First-principles data

C2H6N10O2 (space group P-1) | r2SCAN+D3(BJ) | conventional cell volume: 173.8 Å³ | number of atoms in the cell: 20
Al2GaP3 (space group Imm2) | DFT (r2SCAN) | unit cell volume (Z = 2): 244.9 Å³
Mo4S2Se3Te3 (space group P3m1) | r2SCAN+rVV10 | volume of the unit cell (12 atoms): 260.1 Å³ | volume per atom: 21.68 Å³
Cd3SbBr3 (space group Pm-3m) | N12 | cell volume V (7 atoms): 197.3 Å³
Cs3SiS3 (space group C2/m) | r2SCAN+rVV10 | unit cell volume (28 atoms): 943.0 Å³ | volume per atom: 33.68 Å³
Ba2SrCa7Cd2 (space group I4mm) | PET-OMat-S (machine-learned potential) | conventional cell volume: 1007 Å³ | number of formula units Z: 2
Ge11C (space group P3m1) | DFT (PBEsol) | volume of the conventional unit cell: 253.8 Å³ | number of atoms in the cell: 12
HgWO4 (space group I41/a) | vdW-DF-cx | unit cell volume (Z = 4): 308.9 Å³
Co3CuInBi (space group P3m1) | PET-OMat-S (machine-learned potential) | unit cell volume (Z = 1): 87.93 Å³
Sc2In3N5 (space group Imm2) | PET-OMat-S (machine-learned potential) | volume of the conventional unit cell: 310.0 Å³ | number of formula units Z: 2 | volume per atom: 15.50 Å³
TiScO3 (space group R3c) | DFT (PBEsol) | cell volume V (hexagonal axes): 325.3 Å³ | number of formula units Z: 6
Al4P2AsSb (space group Cm) | DFT (PBE) | cell volume V: 378.4 Å³ | number of formula units Z: 2 | volume per atom: 23.65 Å³
Mg4Nd6Co12Pd (space group Im-3m) | DFT (PBE) | volume of the conventional unit cell (Z = 2): 817.9 Å³
CdLa2SiO6 (space group R-3) | LAK | unit cell volume (hexagonal axes): 381.7 Å³ | number of formula units Z: 3
SrCa2Zn2Si2 (space group R-3m) | DFT (r2SCAN) | volume of the conventional unit cell (hexagonal axes, Z = 3): 552.7 Å³
Sr2Pt3Ge (space group R-3m) | hybrid DFT (HSE06) | unit cell volume (hexagonal axes, 18 atoms): 359.1 Å³ | volume per atom: 19.95 Å³
Li3NbS4 (space group P-43m) | vdW-DF | unit cell volume (Z = 1): 224.3 Å³
Ca2InRh3O8 (space group R3m) | DFT (r2SCAN) | volume of the conventional unit cell (hexagonal axes): 535.5 Å³ | number of formula units Z: 3
WMoIrCo (space group Pmmm) | DFT (LDA) | volume of the conventional unit cell (Z = 1): 53.88 Å³ | volume per atom: 13.47 Å³
Ti3RhC2 (space group P63/mmc) | DFT (LDA) | unit cell volume: 135.7 Å³ | number of formula units Z: 2 | volume per atom: 11.31 Å³
Pt4AuCu5 (space group P4/mmm) | DFT (PBEsol) | conventional cell volume (Z = 1): 134.4 Å³ | volume per atom: 13.44 Å³
Ti (space group P6/mmm) | PET-MAD-S 1.6 (machine-learned potential) | unit-cell volume (3 atoms): 51.35 Å³ | volume per atom: 17.12 Å³
Dy4O4(BO3)Cl (space group P21/c) | DFT (r2SCAN) | conventional cell volume: 725.4 Å³ | number of formula units Z: 4
Hg2Sb2O7 (space group Fd-3m) | r2SCAN+rVV10 | conventional cell volume (Z = 8): 1113 Å³
Rb3DyTm2O6 (space group C2/m) | DFT (r2SCAN) | cell volume V (24 atoms): 397.9 Å³
Ru5Ni3Ge4 (space group Pmm2) | SevenNet-l3i5 (machine-learned potential) | volume of the unit cell: 161.4 Å³ | number of atoms in the cell: 12
Ti2TaMoAl8 (space group Pm) | DFT (r2SCAN) | conventional cell volume: 186.8 Å³ | number of atoms in the cell: 12
Sn2Si3Ge5C10 (space group C2) | MACE-MPA-0 (machine-learned potential) | volume of the unit cell: 500.4 Å³ | number of atoms in the cell: 40 | volume per atom: 12.51 Å³
NbTaMo (space group I4mm) | DFT (PBEsol) | cell volume: 100.3 Å³ | number of atoms in the cell: 6
KTaO3 (space group Pm-3m) | r2SCAN+rVV10 | cell volume V (5 atoms): 63.10 Å³
AgTaCu2 (space group P-6m2) | DFT (PBEsol) | volume of the conventional unit cell: 58.58 Å³ | number of formula units Z: 1 | volume per atom: 14.64 Å³
ordered AlP0.75As0.25 (space group R3m) | r2SCAN+D3(BJ) | unit-cell volume (hexagonal axes, 24 atoms): 499.0 Å³